BaGa2O4 in P63 by r2SCAN meta-GGA => volume of the conventional unit cell 879.2 Å³, number of atoms in the cell 56, volume per atom 15.70 Å³
MoFeP in Pnma by MACE-MPA-0 (machine-learned potential) => unit cell volume (Z = 4) 144.1 Å³